compound; symmetry; method; result
trigonal CuZnTi4N3; P3m1, #156; OFR2; "unit cell volume 100.9 Å³; number of atoms in the cell 9"
Mn6Cu5Zn2; I-42m; DFT (PBE); "conventional cell volume 678.6 Å³; number of atoms in the cell 52"
rhombohedral V16Mo16O87Se; R3m, #160; r2SCAN+rVV10; "cell volume V (hexagonal axes) 5047 Å³; number of atoms in the cell 360; volume per atom 14.02 Å³"
tetragonal NpCu2Ge2; I4/mmm, #139; r2SCAN meta-GGA; "unit cell volume 171.7 Å³; number of atoms in the cell 10"
monoclinic NiRhSb6; C2/m, #12; DFT (PBEsol); "unit cell volume 775.0 Å³; number of atoms in the cell 32; volume per atom 24.22 Å³"
orthorhombic TmRh4Ge2; Pnma, #62; r2SCAN meta-GGA; "cell volume V 428.1 Å³; number of atoms in the cell 28"
rhombohedral strontium nitride iodide (Sr2NI); R-3m, #166; r2SCAN meta-GGA; unit-cell volume (hexagonal axes, 12 atoms) 325.6 Å³
tetragonal Ba2OTe; P4/nmm, #129; PET-OMat-S (machine-learned potential); volume of the conventional unit cell (8 atoms) 266.7 Å³
half-Heusler yttrium platinum antimonide; -; revPBE+D3; "cell volume (Z = 4) 275.2 Å³; volume per atom 22.93 Å³"
rhombohedral CdAlAsS; R3m, #160; r2SCAN+rVV10; conventional cell volume (hexagonal axes, 12 atoms) 283.2 Å³
Y2Au2Zn3; C2/m; HSE12; "conventional cell volume (Z = 2) 278.7 Å³; volume per atom 19.91 Å³"
monoclinic NiAuBi3; P2_1/m, #11; HSE06 hybrid DFT; unit-cell volume (Z = 2) 247.4 Å³
trigonal aluminum antimonate (AlSbO4); P3_121, #152; DFT (PBE); "unit cell volume 294.7 Å³; number of formula units Z 3"
rhombohedral Cd3HgSe4; R3m, #160; Stillinger-Weber (force field); "cell volume (hexagonal axes) 667.2 Å³; number of atoms in the cell 24"
orthorhombic Y2Pd3Ga5; Ibam, #72; r2SCAN meta-GGA; "unit cell volume 728.0 Å³; number of atoms in the cell 40"
tetragonal Rb6BiAs; P4/mmm, #123; MACE-MPA-0 (machine-learned potential); "volume of the conventional unit cell 339.5 Å³; number of formula units Z 1"